According to r2SCAN meta-GGA, HfMoZn4 (F-43m) has a unit cell volume (24 atoms) of 353.5 Å³ and a volume per atom of 14.73 Å³. According to r2SCAN meta-GGA, MgIn2 (I4/mmm) has a unit cell volume (Z = 2) of 143.0 Å³. According to rVV10, Pb2TiSnO6 (P4mm) has a unit cell volume (10 atoms) of 144.8 Å³. At the revPBE+D3(BJ) level, 2H beta-gallium monoselenide shows a unit cell volume (Z = 4) of 192.4 Å³.